SrSbPO6 [P312, no. 149]; LAK; ΔEf -2.33 eV/atom
Pm-3m HoHg(110) on Ia-3 Tm2O3(110); r²SCAN+rVV10 with HSE06 band edges (remark: this method failed a lab check: a barrier's change between two metals on one substrate; 4f levels left out); n-type Schottky barrier height 0.894 eV; p-type Schottky barrier height 4.75 eV
FePtAl2 [P4/mmm, no. 123]; r²SCAN+SOC; MAE density -6.27 MJ/m³; anisotropy energy E_ani -2.1 meV per magnetic atom; spin magnetisation 0.44 T
La2ScInO6 [P21/c, no. 14], evaluated at temperature T = 300 K; r²SCAN; κL 4.1 W/(m·K); lattice thermal conductivity without isotope scattering 4.1 W/(m·K); phonon thermal conductivity κph in grains of size 100 nm 2.7 W/(m·K); phonon thermal diffusivity Dph 1.6 mm²/s; volumetric heat capacity at constant volume 2.49 MJ/(m³ K); anharmonic phonon linewidth as a percentage of phonon frequency (weighted by heat capacity) 2.7
ZrNbB2 [Amm2]; r²SCAN; imaginary dielectric function ε2 (interband only) at 0.5 eV 13; imaginary dielectric function ε2 (interband only) at 0.75 eV 15; imaginary dielectric function ε2 (interband only) at 1 eV 16; imaginary dielectric function ε2 (interband only) at 1.25 eV 19; imaginary dielectric function ε2 (interband only) at 1.5 eV 23; imaginary dielectric function ε2 (interband only) at 2 eV 18
AgGa2AsSe2 [I-4m2]; r²SCAN+rVV10; band-gap shift per unit pressure 53.0 meV/GPa; calculated change in band gap per unit volumetric strain -3.43 eV; calculated volume deformation potential of the minimum direct band gap -3.43 eV; K 64.6 GPa
TaOsSb [F-43m]; HSE; calculated band gap 1.23 eV
Hf2S [P63/mmc, no. 194]; r²SCAN; vibrational free energy F_vib at T = 50 K 33 meV/atom; vibrational free energy F_vib at T = 100 K 29 meV/atom; vibrational free energy F_vib at T = 200 K 11 meV/atom; vibrational free energy F_vib at T = 298 K -18 meV/atom; vibrational free energy F_vib at T = 600 K -149 meV/atom; vibrational free energy F_vib at T = 1000 K -381 meV/atom